compound  space group  theory  result
CuPt-ordered InGaAs2  -  DFT-PBE  cell volume (hexagonal axes) 322.5 Å³; number of atoms in the cell 12
PbB2HfO6  R-3  DFT-r2SCAN  cell volume (hexagonal axes, Z = 3) 367.1 Å³; volume per atom 12.24 Å³
Zn5S4Se  I-4  DFT-PBEsol  cell volume (20 atoms) 396.0 Å³
hafnium vanadium germanide (Hf6V2Ge)  P6_3/mmc  DFT-r2SCAN  cell volume (18 atoms) 357.1 Å³; volume per atom 19.84 Å³
cesium beryllium arsenide (CsBe4As3)  P4/mmm  DFT-r2SCAN  cell volume (Z = 1) 151.2 Å³
lanthanum copper titanium sulfide (La3CuTiS7)  P6_3  SevenNet-0 (machine-learned potential)  cell volume (24 atoms) 554.9 Å³
gallium aluminum antimonide (GaAl4Sb5)  Imm2  N12  cell volume 572.8 Å³; number of formula units Z 2; volume per atom 28.64 Å³
barium calcium tantalum nitride (BaCaTaN3)  P2_1/c  DFT-r2SCAN  cell volume 430.1 Å³; number of formula units Z 4; volume per atom 17.92 Å³